First-principles data

Ba2 Cr1 Fe1 O8 (space group I-4) | r²SCAN+U (remark: the magnetic order is undecided) | magnetic moment: 2.00 μB per formula unit